Within r2SCAN+rVV10, the ErSb(100) (Fm3̄m)/ZnGa₂O₄(100) (Fd3̄m) interface is found to have a d_min (film–substrate) of 2.10 Å and an interfacial dipole of -0.84 eV.
the TbMg(110) (Pm3̄m)/Bi₄Te₃(011̄5) (R3̄m) interface was studied in r2SCAN+rVV10, where its d_min (film–substrate) equals 2.67 Å and its interfacial dipole equals -0.32 eV.
I41md TaAs(001) on Fm-3m ScAs(100) was studied in r2SCAN+rVV10, where its d_min (film–substrate) equals 2.51 Å.
Within r2SCAN+rVV10, Fm-3m YP(100) on Pn-3m SiC2N4(100) is found to have a d_min (film–substrate) of 2.17 Å.
Within r2SCAN+rVV10, P63/mmc Ti2AlC(0001) on P4/nmm WO3(001) is found to have a d_min (film–substrate) of 1.98 Å and an interfacial dipole of -1.12 eV.
the TiRu(111) (Pm3̄m)/Bi₂Te₂Se(0001) (R3̄m) interface was studied in r2SCAN+rVV10, where its d_min (film–substrate) equals 2.74 Å.
Within r2SCAN+rVV10, the LaZn(110) (Pm3̄m)/LaAlO₃(112̄0) (R3̄c) interface is found to have a d_min (film–substrate) of 2.31 Å and an interfacial dipole of 0.22 eV.
Within r2SCAN+rVV10, the CoPt(001) (P4/mmm)/PbS(100) (Fm3̄m) interface is found to have a d_min (film–substrate) of 2.21 Å.
the LuMg(111) (Pm3̄m)/La₂O₃(0001) (P3̄m1) interface was studied in r2SCAN+rVV10, where its d_min (film–substrate) equals 2.05 Å and its interfacial dipole equals 0.751 eV.
Pa-3 PdSb2(100) on P41212 TeO2(101) was studied in r2SCAN+rVV10, where its d_min (film–substrate) equals 2.14 Å and its interfacial dipole equals 0.09 eV.
the SnF₄(001) (I4/mmm)/InP(100) (F4̄3m) interface was studied in r2SCAN+rVV10, where its d_min (film–substrate) equals 2.10 Å and its interfacial dipole equals 1.45 eV.
Within r2SCAN+rVV10, Pm-3n V3Sn(100) on P63mc AlN(10-10) is found to have a d_min (film–substrate) of 1.98 Å and an interfacial dipole of 1.18 eV.